Calculated properties

Q: What does r²SCAN+rVV10 give for BrCa₂IO₄SiSn in P1̄?
A: The unit cell volume is 389.6 Å³ and the number of formula units Z is 2.

Task: estimate the PBE result for AuBaLi in P6̄m2.
Answer: volume of the conventional unit cell 88.20 Å³ and number of atoms in the cell 3

Task: estimate the rev-vdW-DF2 result for As3Se2 in R-3m.
Answer: unit cell volume (hexagonal axes, 15 atoms) 333.6 Å³

Q: What does HSEsol give for In2Se in P21/m?
A: The conventional cell volume is 154.4 Å³ and the number of atoms in the cell is 6.